Computed values

r2SCAN meta-GGA gives Cu₂PdMg₃Y₃ (space group P6̄2m, no. 189) a plasma energy (a) of 3.1 eV and a plasma energy (c) of 4.6 eV.
GGA-PBEsol gives GaMnNi₂ (space group I4/mmm, no. 139) a plasma energy (carriers by spin, majority) of 4.9 eV, a states at Fermi level (carriers by spin, majority) of 0.24 per eV per atom, an electron phonon coupling lambda (carriers by spin, majority) of 0.17, a transport electron phonon coupling (carriers by spin, majority) of 0.19, a plasma energy (carriers by spin, minority) of 1.7 eV and a states at Fermi level (carriers by spin, minority) of 0.16 per eV per atom.
r2SCAN meta-GGA predicts that Nb3Ga2 (space group P4/mbm) has a plasma energy of 3.7 eV, a root mean square Fermi speed of 0.49 ×10⁶ m/s, a states of both spins at Fermi level of 0.37 per eV per atom, an electron phonon coupling lambda of 0.22, a transport electron phonon coupling of 0.23 and a phonon energy below which half of the transport coupling lies of 19 meV.
r2SCAN meta-GGA predicts that ScNiSi3 (space group Cmmm) has a plasma energy of 4.2 eV, a root mean square Fermi speed of 0.65 ×10⁶ m/s, a states of both spins at Fermi level of 0.24 per eV per atom, an electron phonon coupling lambda of 0.44, a transport electron phonon coupling of 0.42 and a phonon energy below which half of the transport coupling lies of 22 meV.
r2SCAN meta-GGA predicts that ordered SrMg₀.₅Zn₃.₅ (space group P4̄m2, no. 115) has a plasma energy of 5.8 eV, a root mean square Fermi speed of 0.74 ×10⁶ m/s, a states of both spins at Fermi level of 0.50 per eV per atom, an electron phonon coupling lambda of 0.59, a transport electron phonon coupling of 0.60 and a phonon energy below which half of the transport coupling lies of 10 meV.
PBEsol with spin–orbit coupling gives GaAuBa (space group P2₁3, no. 198) a plasma energy of 1.7 eV, a root mean square Fermi speed of 0.35 ×10⁶ m/s, a states of both spins at Fermi level of 0.24 per eV per atom, an electron phonon coupling lambda of 0.20, a transport electron phonon coupling of 0.20 and a phonon energy below which half of the transport coupling lies of 8.5 meV.
PBEsol with spin–orbit coupling predicts that Pd5SnSi (space group P4/mmm) has a plasma energy of 3.3 eV, a root mean square Fermi speed of 0.67 ×10⁶ m/s, a coupling weighted logarithmic mean phonon energy of 13 meV, a coupling weighted root mean square phonon energy of 18 meV, a lambda times mean square phonon energy of 37 meV² and a phonon energy below which half of lambda lies of 13 meV.
PBEsol with spin–orbit coupling predicts that Al₃PtCa₃Ge₂ (space group P6̄2m, no. 189) has a plasma energy (a) of 3.4 eV and a plasma energy (c) of 2.7 eV.
PBEsol with spin–orbit coupling predicts that L12 Rh₃Ta has a plasma energy of 5.5 eV, a root mean square Fermi speed of 0.58 ×10⁶ m/s, a states of both spins at Fermi level of 0.49 per eV per atom, an electron phonon coupling lambda of 0.23, a transport electron phonon coupling of 0.23 and a phonon energy below which half of the transport coupling lies of 22 meV.
r2SCAN meta-GGA gives YB (space group Cmcm, no. 63) a plasma energy (a) of 3.6 eV, a plasma energy (b) of 4.0 eV and a plasma energy (c) of 5.8 eV.
r2SCAN meta-GGA gives Mo₃P (trimolybdenum phosphide) (space group I4̄2m, no. 121) a plasma energy of 2.7 eV, a root mean square Fermi speed of 0.23 ×10⁶ m/s, a coupling weighted logarithmic mean phonon energy of 19 meV, a coupling weighted root mean square phonon energy of 22 meV, a lambda times mean square phonon energy of 470 meV² and a phonon energy below which half of lambda lies of 19 meV.
r2SCAN meta-GGA gives Nb₂CAs MAX phase a plasma energy of 5.1 eV, a root mean square Fermi speed of 0.66 ×10⁶ m/s, a coupling weighted logarithmic mean phonon energy of 27 meV, a coupling weighted root mean square phonon energy of 35 meV, a lambda times mean square phonon energy of 540 meV² and a phonon energy below which half of lambda lies of 24 meV.